* Ca8N4Se in F-43m: DFT-r2SCAN cell volume V 1197 Å³, number of formula units Z 4